Simulation summary

1. tetragonal Mg14InSn (#123): DFT (r2SCAN) enthalpy of formation -0.05 eV atom⁻¹
2. tetragonal HfRh4Zn3 (#123): DFT (r2SCAN) enthalpy of formation -0.71 eV atom⁻¹
3. trigonal MoHf2C3 (#156): OFR2 enthalpy of formation -0.18 eV atom⁻¹
4. n = 3 Ruddlesden-Popper Ca4Ti3O10: r2SCAN+U+rVV10 enthalpy of formation -3.44 eV atom⁻¹ [measured: formation enthalpy = -5664.7 kJ/mol, or -3.4536 eV/atom (298 K)]
5. cubic Mn23Si6 (#225): DFT (r2SCAN) enthalpy of formation -0.03 eV atom⁻¹
6. cubic LaScCu2 (#225): PET-OMAD-S (machine-learned potential) enthalpy of formation -0.10 eV atom⁻¹
7. BaMgAl (I4/mmm): PET-OMAD-S (machine-learned potential) enthalpy of formation -0.11 eV atom⁻¹
8. tetragonal LaCoZn2Ga (#123): DFT (r2SCAN) enthalpy of formation -0.30 eV atom⁻¹
9. monoclinic LiCoP2O7 (#5): r2SCAN+U enthalpy of formation -2.21 eV atom⁻¹
10. orthorhombic CrZrTaC3 (#44): RPA@PBEsol (remark: doubtful: it includes the strain energy of another functional's geometry) enthalpy of formation -0.46 eV atom⁻¹
11. monoclinic RbPbPaO5 (#15): DFT (r2SCAN) enthalpy of formation -2.36 eV atom⁻¹
12. orthorhombic Zr2CdN (#63): DFT (r2SCAN) enthalpy of formation -1.10 eV atom⁻¹
13. orthorhombic Nb(O2)F5 (#44): r2SCAN+rVV10 enthalpy of formation -2.47 eV atom⁻¹
14. monoclinic C9H6Cd2Cl3N7 (#4): r2SCAN+rVV10 enthalpy of formation -0.17 eV atom⁻¹
15. LaTi2Rh2 (I4/mmm): DFT (r2SCAN) enthalpy of formation -0.69 eV atom⁻¹
16. monoclinic CsTl2MnBr8 (#10): r2SCAN+U+rVV10 enthalpy of formation -0.94 eV atom⁻¹
17. Ta2Co3Si (P63/mmc): DFT (PBEsol) enthalpy of formation -0.57 eV atom⁻¹
18. rhombohedral LaPtCu2 (#160): r2SCAN+rVV10 enthalpy of formation -0.51 eV atom⁻¹
19. triclinic C8H24Cl2AuN4O8 (#2): TM (remark: doubtful: it includes the strain energy of another functional's geometry) enthalpy of formation -0.18 eV atom⁻¹
20. Sr4RhCl3 (P2/c): r2SCAN+rVV10 enthalpy of formation -1.65 eV atom⁻¹
21. C14H10O2 (P-1): r2SCAN+rVV10 enthalpy of formation -0.13 eV atom⁻¹
22. triclinic VSbP (#1): r2SCAN+rVV10 enthalpy of formation -0.57 eV atom⁻¹
23. cubic Ba3SrAl2Os2O12 (#224): DFT (r2SCAN) enthalpy of formation -2.56 eV atom⁻¹
24. MgGa (Pmma): DFT (r2SCAN) enthalpy of formation -0.12 eV atom⁻¹ [measured: MgGa (I41/a): formation enthalpy = -21.07 kJ/mol (derived from measured fusion and liquid mixing enthalpies, fusion and mixing calorimetry)]
25. triclinic InPO4·H2O (#2): r2SCAN+rVV10 enthalpy of formation -1.91 eV atom⁻¹
26. Sr2LuRuO6 (P21/c): DFT (r2SCAN) enthalpy of formation -2.75 eV atom⁻¹
27. monoclinic SrCa3Cl4Br4 (#8): BLYP (remark: doubtful: it includes the strain energy of another functional's geometry) enthalpy of formation -2.35 eV atom⁻¹
28. orthorhombic MgAsP (#33): vdW-DF-cx (remark: doubtful: it includes the strain energy of another functional's geometry) enthalpy of formation -0.26 eV atom⁻¹
29. Ni5AlAs (P4/mmm): PET-OMat-S (machine-learned potential) enthalpy of formation -0.35 eV atom⁻¹
30. Sr4Ge3Si (Pmm2): DFT (r2SCAN) enthalpy of formation -0.67 eV atom⁻¹
31. LaCuZn (P-6m2): DFT (r2SCAN) enthalpy of formation -0.28 eV atom⁻¹
32. tetragonal Nb2Co2GaSb (#122): DFT (PBEsol) enthalpy of formation -0.44 eV atom⁻¹